DFT results

At the DFT-PBEsol level, a (001) film of BaIrAs2 (about 11 Å thick (on the ordered crystal's own axes), with Ni for the outermost Ir) shows a mean distance to the nearest neighbour of 2.634 Å, a height between the outermost atoms of 9.133 Å and a distance from a replaced site to the nearest atom of the rest of the film of 2.326 Å. At the r²SCAN+rVV10 shifted to the HSE06 gap level, C9H17NO2 in P-1 shows a refractive index at long wavelengths of 1.62, an electronic permittivity of 2.64, a refractive index at 589 nm of 1.64, a birefringence at long wavelengths of 0.067, a birefringence at 589 nm of 0.071 and a Abbe number of 69. At the DFT-HSE06 level, the V_Sn defect in Ag2SnTe2Se in Cmc21 shows a transition level above valence band (0/-1) of 0.26 eV and a transition level below conduction band (0/-1) of 0.28 eV. At the DFT-r2SCAN level, intermetallic TiVMo4 in C2/m shows a width of hyperbolic range of 0.00 eV and a mean interband ε2 from 800 to 2500 nm of 47. At the r²SCAN+U level, RbCaCeBr6 in P-31c shows a nearest neighbours (Ca–Br) of 2.90 Å, a nearest neighbours (Ce–Br) of 2.93 Å and a nearest neighbours (Rb–Br) of 3.46 Å. According to MACE-MPA-0 (machine-learned potential), intermetallic Ta4CuGa in I422 has a shear modulus (Hill average) of 57.05 GPa, a Young's modulus (Hill average) of 155.1 GPa, an elastic constant C11 of 252.7 GPa, an elastic constant C12 of 173.9 GPa, an elastic constant C13 of 138.3 GPa and an elastic constant C33 of 251.6 GPa. At the r²SCAN+U level, BaLaFeTiO6 in F-43m shows a field gradient Vzz (Ba) of 0.00 ×10²¹ V/m², a field gradient Vzz (La) of 0.00 ×10²¹ V/m², a field gradient Vzz (Fe) of 0.00 ×10²¹ V/m², a field gradient Vzz (Ti) of -0.036 ×10²¹ V/m², a field gradient's asymmetry (Ti) of 0.00 and a quadrupole coupling size (Ti) of 0.214 MHz. According to DFT-r2SCAN, intermetallic Tm6Ni2Sn in Immm has an elastic constant (C44) of 29.7 GPa, an elastic constant (C55) of 29.3 GPa and an elastic constant (C66) of 33.6 GPa. According to r²SCAN+rVV10, the strontium arsenide SrAs2 in P21/c has a mean electron effective mass of 0.48 electron masses. At the r²SCAN+U level, MnSc2VO6 in P1 shows a shear modulus of 73.7 GPa, a Young's modulus of 194 GPa, a Poisson ratio of 0.31, a density of 4.35 g/cm³, a hydrostatic bulk modulus of 169 GPa and a universal anisotropy index of 0.21. According to Boltzmann equation in r²SCAN, cubic AlAs has a share of the lattice thermal conductivity that is tunnelling between modes at 300 K by the Boltzmann equation in r2SCAN of 0.32 %, a ratio of the best direction's lattice thermal conductivity to the worst's at 300 K by the Boltzmann equation in r2SCAN of 1.00, a lattice thermal conductivity in its worst direction at 300 K by the Boltzmann equation in r2SCAN of 102.26 W/(m K), a mean width of the phonons, as a share of their frequency, at 300 K by the Boltzmann equation in r2SCAN of 0.28 %, a mean lattice thermal conductivity at 300 K by the Boltzmann equation in r2SCAN of 102.26 W/(m K) and a mean lattice thermal conductivity in r2SCAN at 300 K in grains of 20 nm of 9.43 W/(m K). Experiment gives it a thermal conductivity of 84 W/(m K) (bulk, approximate value). At the SevenNet-l3i5 (machine-learned potential) level, TiMo7 in P4/mmm shows a lowest optical phonon at the zone centre (negative if imaginary) of 89.08 cm⁻¹. At the DFT-r2SCAN level, intermetallic PrZnSn in P63/mmc shows a formation energy of -0.74 eV per atom. According to DFT (LDA), the lithium manganese carbide LiMn3C in Pm-3m has a net magnetic moment of 1.16 μB per atom. According to r²SCAN+rVV10, the (102) face of Cd2SeS in I-42d (outermost layer Cd2SeS, subsurface Cd2SeS, from the bulk band edges) has a surface ionization energy of 6.14 eV. According to r²SCAN on a learned potential's paths, P migration by the interstitial mechanism in KZnP in P63/mmc (path: the easiest) has a migration barrier of 1.21 eV. At the DFT-r2SCAN level, intermetallic Ni13In9 in C2/m shows an elastic constant (C46) of 5.0 GPa. At the DFT-r2SCAN level, the samarium ruthenium germanide Sm3Ru2Ge2 in Pbcm shows an absorption of a small sphere in water (400 to 700 nm) of 15 μm²/μm³ and an absorption of a small sphere in water (700 to 1350 nm) of 4.4 μm²/μm³. At the DFT-r2SCAN level, the sodium neptunium tin oxide Na2NpSnO6 in P21/c shows an energy above hull of 29 meV/atom, a cohesive energy of 5.09 eV/atom, a density of 6.51 g/cm³ and a formation energy with spin-orbit coupling of -2.433 eV/atom. At the DFT-r2SCAN level, tetragonal HfF4 shows a mean on site force constant (Hf) of 440 N/m and a mean on site force constant (F) of 148 N/m. According to r²SCAN+rVV10, the lead mercury oxide PbHgO in P4/nmm has a mean Bader charge (Pb) of 1.26 e, a mean Bader charge (Hg) of -0.05 e and a mean Bader charge (O) of -1.21 e. According to DFT-r2SCAN, intermetallic Sr2Pd3Ga4Al in P-4m2 has a colour CIELAB (L*) of 82, a colour CIELAB (a*) of 3, a colour CIELAB (b*) of 4 and a colour CIELAB (C*) of 5. At the DFT-PBEsol level, YNbCN in P-6m2 shows a formation energy of -1.01 eV per atom. At the DFT-r2SCAN level, the (001) face of strontium calcium nitride SrCaN2 in C2/m (outermost layer Ca, subsurface N) shows a surface energy of 0.68 J/m². At the DFT-r2SCAN level, Eu2SnS4 in Pbam shows a formation energy of -1.65 eV per atom. At the r²SCAN+rVV10 level, the francium manganese chloride FrMnCl3 in P63/mmc (remark: not the ground state) shows a mean electron effective mass of 1.56 electron masses. According to DFT-r2SCAN, Pt2BiTe in P-6m2 has a unscreened plasma energy of free electrons of 5.35 eV, a least unscreened plasma energy over polarisations of 5.27 eV, a plasmonic quality −ε1/ε2 at 633 nm of 0.62, a sunlight absorbed by an opaque piece of 30 % and a daylight through a 10 nm film of 25 %. According to DFT-r2SCAN, CsTlSO4 in Cmcm has an electron density of states mass of 0.65 m_e, an effective density of conduction states at 300 K of 1.3e+19 per cm³, a distance to the next conduction band of 0.86 eV, a hole mass of 1.4 m_e, a hole density of states mass of 2.6 m_e and an effective density of valence states at 300 K of 1e+20 per cm³. At the r²SCAN with spin–orbit coupling level, p-type carriers in CaSnTeO6 in P-31c (remark: The holes are so heavy that they may hop rather than move in bands, which the calculation assumes) shows a highest power factor over relaxation time (300 K) of 12 ×10¹⁰ W/(m K² s) and a highest power factor over relaxation time (600 K) of 16 ×10¹⁰ W/(m K² s). At the r²SCAN+rVV10 level, the sodium cadmium bromide Na2Cd3Br8 in C2/m shows a volume of 28.8 Å³ per atom. According to DFT-PBEsol, the V_S (q = 0) defect in aluminum tin sulfide AlSnS2 in R-3m (supercell size: 28 atoms, reference: pure elements) has a formation energy of 1.35 eV. According to DFT-r2SCAN, ν-DyBO3 in P-1 has a volume of 11.0 Å³ per atom.